NiAs-type cobalt(II) sulfide(10-10) surface (CoS) (P6₃/mmc, no. 194), 8.6 Å thick layer / PBEsol+DMFT / electronic specific-heat coefficient γ 7.058 mJ/(mol K²)
La₂RhN₃ (Immm, no. 71) / r2SCAN meta-GGA / convex hull distance ΔE_hull 0.0 meV per atom / cohesive energy per atom 5.71 eV per atom / DOS(E_F) 0.35 per eV per atom / bare linear specific-heat coefficient γ_b 4.98 mJ/(mol K²) / D_calc 7.58 g/cm³
PdB (P-3m1, no. 164) / r2SCAN meta-GGA / lowest ω_opt(Γ) (< 0 if imaginary) 106.0 cm-1 / average linear CTE at 300 K 8.004 ×10⁻⁶ K⁻¹ / basal-plane linear expansion coefficient α_⊥ at 300 K 8.976 ×10⁻⁶ K⁻¹ / CTE ∥ c at 300 K 6.058 ×10⁻⁶ K⁻¹ / thermodynamic Grüneisen parameter γ_th at 300 K 1.546 / heat capacity C_p at 300 K 38.90 J/(mol K)
Ti₄Fe₂In₅ (P2/m, no. 10) / r2SCAN meta-GGA / convex hull distance ΔE_hull 26 meV per atom / cohesive energy per atom 3.86 eV per atom / DOS(E_F) 0.51 per eV per atom / bare linear specific-heat coefficient γ_b 13.3 mJ/(mol K²) / D_calc 7.25 g/cm³
rutile VO2 (P42/mnm), +4.5% shear strain between [001] and [100] / PBEsol+DMFT / electronic specific-heat coefficient γ 20.568 mJ/(mol K²)
rock salt lutetium bismuthide (LuBi) (Fm-3m, no. 225) / r²SCAN+rVV10 / convex hull distance ΔE_hull 0.0 meV per atom / cohesive energy per atom 4.50 eV per atom / DOS(E_F) 0.11 per eV per atom / bare linear specific-heat coefficient γ_b 0.54 mJ/(mol K²) / D_calc 10.87 g/cm³ / energy of formation including the spin-orbit interaction -0.912 eV per atom
Co3As (Pm-3n) / PBEsol+DMFT / electronic specific-heat coefficient γ 68.20 mJ/(mol K²)
Sr2Zn7Ga (P-4m2) / r2SCAN meta-GGA / convex hull distance ΔE_hull 33 meV per atom / cohesive energy per atom 1.95 eV per atom / DOS(E_F) 0.44 per eV per atom / bare linear specific-heat coefficient γ_b 10.4 mJ/(mol K²) / D_calc 5.83 g/cm³
Nb₃Fe₄B₇ (Cmcm, no. 63) / r2SCAN meta-GGA / convex hull distance ΔE_hull 28 meV per atom / cohesive energy per atom 6.34 eV per atom / DOS(E_F) 0.31 per eV per atom / bare linear specific-heat coefficient γ_b 10.2 mJ/(mol K²) / D_calc 7.28 g/cm³
yttrium monosilicide (YSi) (P2₁/m, no. 11) / r2SCAN meta-GGA / average linear CTE at 300 K 9.040 ×10⁻⁶ K⁻¹ / thermodynamic Grüneisen parameter γ_th at 300 K 1.436 / heat capacity C_p at 300 K 46.76 J/(mol K) / entropy at 298.15 K 56.10 J/(mol K)
AlAs₂O₆ (P6₃, no. 173) / r²SCAN, harmonic, at constant volume / C_v (r2SCAN, harmonic, T = 298 K) 154.8 J/(mol K)
YMg₂Si₂ (P4/mmm, no. 123) / r2SCAN meta-GGA / convex hull distance ΔE_hull 64 meV per atom / cohesive energy per atom 3.80 eV per atom / DOS(E_F) 0.31 per eV per atom / bare linear specific-heat coefficient γ_b 3.70 mJ/(mol K²) / D_calc 3.19 g/cm³
Ti₈PdCu₃ (P4/mmm, no. 123) / r2SCAN meta-GGA / convex hull distance ΔE_hull 4 meV per atom / cohesive energy per atom 4.64 eV per atom / DOS(E_F) 0.42 per eV per atom / bare linear specific-heat coefficient γ_b 11.8 mJ/(mol K²) / D_calc 6.11 g/cm³
Mg₆Rh₂Pt (P-3m1, no. 164) / r2SCAN meta-GGA / convex hull distance ΔE_hull 52 meV per atom / cohesive energy per atom 3.46 eV per atom / DOS(E_F) 0.23 per eV per atom / bare linear specific-heat coefficient γ_b 4.86 mJ/(mol K²) / D_calc 6.06 g/cm³ / energy of formation including the spin-orbit interaction -0.469 eV per atom
amorphous germanium-silicon-arsenic-selenium (19 at.% Ge, 11 at.% Si, 29 at.% As and 41 at.% Se) / r²SCAN+rVV10 (remark: a learned potential made the glass) / vibrational entropy at 300 K 4.43 k_B per atom / zero-point energy 32.2 meV per atom
PtZnGa (Cm, no. 8) / r2SCAN meta-GGA / convex hull distance ΔE_hull 43 meV per atom / cohesive energy per atom 3.86 eV per atom / DOS(E_F) 0.35 per eV per atom / bare linear specific-heat coefficient γ_b 2.46 mJ/(mol K²) / D_calc 10.87 g/cm³ / energy of formation including the spin-orbit interaction -0.508 eV per atom
Ca2LaSbN (P4/mmm) / r2SCAN meta-GGA / convex hull distance ΔE_hull 58 meV per atom / cohesive energy per atom 4.32 eV per atom / DOS(E_F) 0.43 per eV per atom / bare linear specific-heat coefficient γ_b 5.10 mJ/(mol K²) / D_calc 4.89 g/cm³ / energy of formation including the spin-orbit interaction -1.235 eV per atom
Sc₃Cu₂Zn (P4/mmm, no. 123) / r2SCAN meta-GGA / convex hull distance ΔE_hull 2 meV per atom / cohesive energy per atom 3.87 eV per atom / DOS(E_F) 0.65 per eV per atom / bare linear specific-heat coefficient γ_b 9.24 mJ/(mol K²) / D_calc 5.19 g/cm³
Mn₅Pd₆Cu (Immm, no. 71) / r2SCAN meta-GGA / convex hull distance ΔE_hull 0.0 meV per atom / cohesive energy per atom 4.22 eV per atom / DOS(E_F) 0.18 per eV per atom / bare linear specific-heat coefficient γ_b 5.0 mJ/(mol K²) / D_calc 9.34 g/cm³
VMnFeZn (F-43m) / PBEsol+DMFT / electronic specific-heat coefficient γ 39.912 mJ/(mol K²)
MoPt₁₂Cu₃ (P4/mmm, no. 123) / r2SCAN meta-GGA / convex hull distance ΔE_hull 22 meV per atom / cohesive energy per atom 5.52 eV per atom / DOS(E_F) 0.83 per eV per atom / bare linear specific-heat coefficient γ_b 31.2 mJ/(mol K²) / D_calc 18.65 g/cm³ / energy of formation including the spin-orbit interaction -0.167 eV per atom
Cs2CrCl4 (I4/mmm) / r²SCAN+U+rVV10 / convex hull distance ΔE_hull 15 meV per atom / DOS(E_F) 0.10 per eV per atom / bare linear specific-heat coefficient γ_b 1.61 mJ/(mol K²) / D_calc 3.54 g/cm³
Nb2Rh3In2 (R-3m) / r2SCAN meta-GGA / convex hull distance ΔE_hull 76 meV per atom / cohesive energy per atom 5.25 eV per atom / DOS(E_F) 0.32 per eV per atom / bare linear specific-heat coefficient γ_b 5.32 mJ/(mol K²) / D_calc 9.52 g/cm³
amorphous antimony-selenium-sulfur (32 at.% Sb, 63 at.% Se and 5 at.% S) / r²SCAN+rVV10 (remark: a learned potential made the glass) / vibrational entropy at 300 K 5.34 k_B per atom / zero-point energy 22.6 meV per atom
Tl₂SnTe₅ (I4/mcm, no. 140) / r²SCAN+rVV10 / convex hull distance ΔE_hull 0.0 meV per atom / cohesive energy per atom 2.82 eV per atom / DOS(E_F) 0.02 per eV per atom / bare linear specific-heat coefficient γ_b 0.40 mJ/(mol K²) / D_calc 7.25 g/cm³ / energy of formation including the spin-orbit interaction -0.199 eV per atom [expt.: density = 7.4 g/cm³ (tetragonal, X-ray density)]
Y₃Au₂Zn₂Si₄ (Immm, no. 71) / r2SCAN meta-GGA / convex hull distance ΔE_hull 7 meV per atom / cohesive energy per atom 4.43 eV per atom / DOS(E_F) 0.38 per eV per atom / bare linear specific-heat coefficient γ_b 9.8 mJ/(mol K²) / D_calc 7.15 g/cm³ / energy of formation including the spin-orbit interaction -0.742 eV per atom
C10H8CdN2O2S2 (P21/c) / r²SCAN+rVV10 / C_V,m at 50 K 60 J/(mol K) / C_V,m at 100 K 115 J/(mol K) / C_V,m at 200 K 195 J/(mol K) / C_V,m at 298 K 265 J/(mol K) / C_V,m at 600 K 415 J/(mol K) / C_V,m at 1000 K 508 J/(mol K)
RuRh (P-3m1) / PBEsol+DMFT / electronic specific-heat coefficient γ 6.078 mJ/(mol K²)
Sr₇Au₅ (C2/m, no. 12) / r2SCAN meta-GGA / convex hull distance ΔE_hull 40 meV per atom / cohesive energy per atom 3.15 eV per atom / DOS(E_F) 0.51 per eV per atom / bare linear specific-heat coefficient γ_b 14.4 mJ/(mol K²) / D_calc 6.32 g/cm³ / energy of formation including the spin-orbit interaction -0.674 eV per atom
MgScCu₂ (Fm-3m, no. 225) / PET-OMAD-S (machine-learned potential) / lowest ω_opt(Γ) (< 0 if imaginary) 100.9 cm-1 / average linear CTE at 300 K 16.73 ×10⁻⁶ K⁻¹ / thermodynamic Grüneisen parameter γ_th at 300 K 1.670 / heat capacity C_p at 300 K 96.00 J/(mol K) / entropy at 298.15 K 134.88 J/(mol K)
Ba₄Mg₃In₂ (C2/m, no. 12) / r2SCAN meta-GGA / convex hull distance ΔE_hull 75 meV per atom / cohesive energy per atom 2.27 eV per atom / DOS(E_F) 0.59 per eV per atom / bare linear specific-heat coefficient γ_b 12.42 mJ/(mol K²) / D_calc 4.02 g/cm³
Sr₂Pd₂Si (C2/c, no. 15) / r2SCAN meta-GGA / convex hull distance ΔE_hull 51 meV per atom / cohesive energy per atom 3.99 eV per atom / DOS(E_F) 0.54 per eV per atom / bare linear specific-heat coefficient γ_b 6.40 mJ/(mol K²) / D_calc 5.88 g/cm³